{"formula": "SrCaMgAsP", "sg": "Cmc2_1", "xc": "PBEsol", "unit cell volume (20 atoms) [Å³]": 498.6}
{"formula": "TlSiH2Cl", "sg": "P2_1/m", "xc": "r2SCAN+rVV10", "unit cell volume [Å³]": 214.9, "number of formula units Z": 2, "volume per atom [Å³]": 21.49}